Sc4Rh3Al (P4/mmm) / DFT-r2SCAN / magnitude of CQ(Al) 0.531 MHz / Al NQR frequency ν_NQR (highest line) 0.159 MHz
NbMoSi4 (C2/m), at 3 GPa / DFT-PBEsol / volume 13.7 Å^3/atom
Ba2PH (P21/c) / DFT-HSE06 / calculated minimum vertical gap between the valence and conduction bands 1.79 eV / calculated band gap in the presence of spin-orbit coupling 1.80 eV
LuPdAs (P-62m) / r2SCAN + spin-orbit coupling (remark: The undoped crystal's own electrons and holes change the coefficient by 10 μV/K or more up to 10²⁰ per cm³ at 300 K, up to 10²¹ at 600 K and up to 10²¹ at 900 K, and the second set's often at heavier doping and lower temperature too. Those values, of which some even have their sign reversed, hang on the overlap, and on giving electrons and holes the same relaxation time. r2SCAN can close a real gap. HSE06 gives these bands no gap) / intrinsic conductivity normalised by the relaxation time τ at 300 K 38 ×10¹⁸ per Ω m s / intrinsic conductivity normalised by the relaxation time τ at 600 K 42 ×10¹⁸ per Ω m s / intrinsic conductivity normalised by the relaxation time τ at 900 K 48 ×10¹⁸ per Ω m s
Sr2ZnSbP (Cmc2_1) / HSE06 + spin-orbit coupling / intrinsic electrical conductivity in the a direction divided by the relaxation time at 300 K 1.9e-05 ×10¹⁸ per Ω m s / intrinsic electrical conductivity in the a direction divided by the relaxation time at 600 K 0.021 ×10¹⁸ per Ω m s / intrinsic electrical conductivity in the a direction divided by the relaxation time at 900 K 0.26 ×10¹⁸ per Ω m s / undoped conductivity σ along lattice vector b divided by scattering time τ at 300 K 3.7e-06 ×10¹⁸ per Ω m s / undoped conductivity σ along lattice vector b divided by scattering time τ at 600 K 0.0038 ×10¹⁸ per Ω m s / undoped conductivity σ along lattice vector b divided by scattering time τ at 900 K 0.046 ×10¹⁸ per Ω m s
SrCuAu (P-6m2) / DFT-r2SCAN / Sr 4d contribution to N(EF) in states per eV per Sr atom 0.37 / Cu 3d contribution to N(EF) in states per eV per Cu atom 0.065 / Au 5d contribution to N(EF) in states per eV per Au atom 0.047
La2SbN (P4/nmm) / r2SCAN+rVV10 / solar absorptance of an opaque sample 65 % / luminous transmittance T_lum for a 10 nm thin film 42 % / width of the hyperbolic frequency range 0.00 eV / average interband contribution to Im(ε) in the 800–2500 nm range 4.7
Li2MnS2 (Ibam) / DFT-r2SCAN / separation of the two highest valence bands in the VBM spin channel 0.55 eV
Ga2Al2Sn (P4/mbm) / DFT-r2SCAN / gallium 4s occupation number per atom 1.2 / occupied Ga 4s band center relative to the Fermi level -5.50 eV / gallium 4p occupation number per atom 2.0 / occupied Ga 4p band center relative to the Fermi level -4.22 eV / aluminum 3p occupation number per atom 1.9 / occupied Al 3p band center relative to the Fermi level -4.58 eV
EuOI (P4/nmm) / r2SCAN+rVV10 / energy per unit area required to peel a layer from the bulk 16.5 meV Å⁻² / per-atom exfoliation energy 44 meV per atom / monolayer DOS at EF 0.68 per eV per atom / monolayer WF 6.61 eV
cubic Y2O3, pair made of a Ge atom occupying an Y lattice site and a vacant O site / DFT-HSE06 / metastable acceptor level (0/-) above Ev 4.30 eV / metastable acceptor level (0/-) below Ec 1.35 eV
ScCoRhSn (F-43m) / DFT-r2SCAN (remark: metallic, and in good metals electrons carry most of the heat) / B/G 2.00 / speed of sound (longitudinal) 5.38 km/s / sound velocity vT (shear mode) 2.95 km/s / average sound velocity 3.29 km/s / θD 389 K / theoretical minimum κL 0.99 W/mK
perovskite ErMnO3 / DFT-HSE06 (remark: 4f moments left out) / largest atomic magnetic moment 3.27 μB / magnetisation μ0M 0.00 T / min(E_non-FM) − EFM -4 meV per magnetic atom
Ga2Se5 (C2/m) / r2SCAN+D4 / formation enthalpy -0.46 eV/atom
KNa2PO4 (I-42m) / PET-OMAD-S (machine-learned potential) / volume 14.0 Å^3/atom
In0.9375Ga0.0625As0.375Sb0.625–In0.5625Ga0.4375Sb heterointerface on a (001) In0.5625Ga0.4375Sb substrate / HSE06 + spin-orbit coupling (remark: a layer has next to no gap) / conduction band offset ΔEc (positive if lower in the first layer) 0.336 eV / valence band offset ΔEv (positive if lower in the second layer) -0.146 eV / calculated band gap of the first layer -0.015 eV / calculated band gap of the second layer 0.174 eV